VWC2 (space group No. 156)
functional: r2SCAN
remark: the magnetic order is undecided
M_tot: 0.19 μB per formula unit

Na3LaMn3O3(AsO4)3 (space group No. 176)
functional: r²SCAN+U
remark: the magnetic order is undecided
M_tot: 12.0 μB per formula unit

LiTaSe3 (space group No. 5)
functional: r2SCAN
M_tot: 0.00 μB per formula unit

FeInO3 (space group No. 155)
functional: HSE06
remark: not the ground state
M_tot: 5.0 μB per formula unit

Cu3ZnFe4O12 (space group No. 204)
functional: r²SCAN+U
M_tot: 9.0 μB per formula unit

Ba3TlH (space group No. 221)
functional: r2SCAN
M_tot: 0.00 μB per formula unit

Co18Ni14IrCu7 (space group R3m)
functional: r2SCAN
remark: the magnetic order is undecided
M_tot: 42.68 μB per formula unit

Sc2Rh3Bi2 (space group No. 123)
functional: r2SCAN
M_tot: 0.00 μB per formula unit

SmPtSi3 (space group I4mm)
functional: PBE
remark: other calculations of this phase find no net moment
M_tot: 5.62 μB per formula unit

K3Cd4As4 (space group No. 139)
functional: r2SCAN
M_tot: 0.00 μB per formula unit

Mn2Ir (space group No. 63)
functional: r2SCAN
M_tot: 0.00 μB per formula unit

Sr2ZrRuO6 (space group No. 225)
functional: LDA+U
M_tot: 1.59 μB per formula unit

CuFeRh2O5 (space group No. 63)
functional: r²SCAN+U
remark: the magnetic order is undecided
M_tot: 3.22 μB per formula unit

KNbO3 (space group Amm2)
functional: r²SCAN+rVV10
M_tot: 0.00 μB per formula unit

Mn3Pd6Bi (space group No. 12)
functional: r2SCAN
M_tot: 0.00 μB per formula unit

Ni4InSb (space group No. 63)
functional: r2SCAN
M_tot: 0.00 μB per formula unit